Computed values

formula & space group & functional & result \\
\hline
natroxalate (Na$_{2}$C$_{2}$O$_{4}$) & - & r2SCAN meta-GGA & per-atom electron population of the occupied C(2p) states 1.9; C 2p-band center vs. VBM (occupied states) -6.11 eV; per-atom electron population of the occupied O(2p) states 4.8; O 2p-band center vs. VBM (occupied states) -2.93 eV \\
Ba3SrAg2 & C2/m & r2SCAN meta-GGA & per-atom electron population of the occupied Ba(5p) states 6.0; centroid of the occupied Ba 5p PDOS (E$_{F}$ = 0) -14.69 eV; per-atom electron population of the occupied Ag(4d) states 9.9; centroid of the occupied Ag 4d PDOS (E$_{F}$ = 0) -5.07 eV \\